Computed values

We ran r2SCAN, Reuss's bound at 300 K on Zn3InAlO6 (R3m) and found that its bulk modulus in the Reuss approximation at T = 300 K from the r2SCAN meta-GGA is 165.2 GPa.